Calculated properties

Q: What does r²SCAN+U give for Ni2PdF6 (P42/mnm)?
A: The density is 5.16 g/cm^3 and the decomposition energy (negative if stable) is 15 meV atom⁻¹.

Task: estimate the r²SCAN+U result for NbO(PO₄) (niobium oxyphosphate) (P4/n).
Answer: density 4.00 g/cm^3

Q: What does r²SCAN give for Pd₂MnH (I4̄m2)?
A: The density is 9.23 g/cm^3, the atomisation energy per atom is 3.76 eV per atom and the density of states at the Fermi level is 0.18 per eV per atom.

Q: What does r²SCAN+U give for FeTaO₄ (iron(III) tantalate) (P2/c)?
A: The density is 7.61 g/cm^3.

Task: estimate the r²SCAN result for HgTe (C2/c).
Answer: density 8.14 g/cm^3, decomposition energy (negative if stable) 64 meV atom⁻¹ and atomisation energy per atom 1.50 eV per atom
As measured, HgTe (F-43m) has a cohesive energy of 1.65 eV per atom. As measured, HgTe (zincblende, F-43m) has a density of 8.08 g/cm³.

Q: What does r²SCAN+U+rVV10 give for Ti₂O₃ (titanium(III) oxide) (I2₁3)?
A: The density is 4.36 g/cm^3.
Experiment gives Ti2O3 (R-3c) a density of 4.53 g/cm³ (298 K).

Q: What does r²SCAN give for K₂Ti₄O₉ (potassium tetratitanate) (C2/m)?
A: The density is 3.44 g/cm^3, the decomposition energy (negative if stable) is 0 meV atom⁻¹ and the atomisation energy per atom is 6.18 eV per atom.

Task: estimate the r²SCAN result for ordered MgGe₀.₅Si₀.₅O₃ (R3).
Answer: density 4.42 g/cm^3, decomposition energy (negative if stable) 65 meV atom⁻¹ and atomisation energy per atom 5.55 eV per atom

Task: estimate the r²SCAN result for Gd2NiPd3Sn2 (Pn-3m).
Answer: density 10.14 g/cm^3, decomposition energy (negative if stable) 86 meV atom⁻¹, atomisation energy per atom 4.64 eV per atom and density of states at the Fermi level 0.57 per eV per atom

Task: estimate the r²SCAN+rVV10 result for Ba(OH)₂·H₂O (Pmn2₁).
Answer: density 3.98 g/cm^3, decomposition energy (negative if stable) 37 meV atom⁻¹ and atomisation energy per atom 4.14 eV per atom
Measurements on Ba(OH)2(H2O) (phase not stated) find a density of 3.743 g/cm³ (298 K).

Task: estimate the r²SCAN result for SnAu₂Mn₆ (P4/mmm).
Answer: density 9.54 g/cm^3, decomposition energy (negative if stable) 35 meV atom⁻¹, atomisation energy per atom 3.49 eV per atom and density of states at the Fermi level 0.34 per eV per atom

Task: estimate the r²SCAN result for PbCuAc (P6₃/mmc).
Answer: density 9.77 g/cm^3, decomposition energy (negative if stable) 8 meV atom⁻¹, atomisation energy per atom 3.91 eV per atom and density of states at the Fermi level 0.13 per eV per atom